Simulation summary

r²SCAN+U predicts that KFeF4 [Pnma] has a largest sphere-integrated spin magnetic moment of 4.03 μ_B and a total energy of the lowest non-AM ordering minus that of the lowest AM ordering of 0.0 meV per magnetic atom.

DFT-r2SCAN gives La₄RuSi₅O₁₈ [No. 1] a formation energy from the elements of -3.06 eV/atom.